Simulation summary

DFT-r2SCAN gives ZrRuAl (Pnma, no. 62) a volume of the conventional unit cell (Z = 4) of 204.7 Å³. PET-OMat-S+D3(BJ) (machine-learned potential) gives Hg3SSe2 (Cmc2_1, no. 36) a volume of the conventional unit cell (24 atoms) of 679.7 Å³. PBE+D3(BJ) predicts that zinc gallium selenide (ZnGa2Se4) (Aem2, no. 39) has a volume of the conventional unit cell of 677.3 Å³ and a number of formula units Z of 4. PET-MAD-S 1.6 (machine-learned potential) predicts that TaSnS2 (P6_3/mmc, no. 194) has a volume of the conventional unit cell (Z = 2) of 168.9 Å³. PET-OMAD-S (machine-learned potential) predicts that ZnZrTa (Cmme, no. 67) has a volume of the conventional unit cell of 212.6 Å³, a number of atoms in the cell of 12 and a volume per atom of 17.72 Å³. DFT-PBEsol predicts that MgCdHg3O5 (Cm) has a volume of the conventional unit cell of 265.0 Å³ and a number of formula units Z of 2. DFT-r2SCAN predicts that CoNi2OsRhIr2Pt3 (P4mm, no. 99) has a volume of the conventional unit cell of 135.5 Å³ and a number of formula units Z of 1. DFT-PBE predicts that Na2LaLuO4 (I-4m2, no. 119) has a volume of the conventional unit cell (Z = 2) of 234.2 Å³ and a volume per atom of 14.64 Å³. HSEsol gives Cs4Sb2Br3Cl9 (Amm2, no. 38) a volume of the conventional unit cell of 1171 Å³, a number of formula units Z of 2 and a volume per atom of 32.52 Å³. DFT-HSE06 gives Cd4ZnSTe4 (R3m, no. 160) a volume of the conventional unit cell (hexagonal axes) of 959.3 Å³, a number of atoms in the cell of 30 and a volume per atom of 31.98 Å³. PET-OMat-S+D3(BJ) (machine-learned potential) predicts that Al3PAsSb (Cm, no. 8) has a volume of the conventional unit cell (Z = 4) of 572.7 Å³ and a volume per atom of 23.86 Å³. PET-OMat-S (machine-learned potential) gives Nb4TaC5 (I4/m, no. 87) a volume of the conventional unit cell (20 atoms) of 227.8 Å³ and a volume per atom of 11.39 Å³.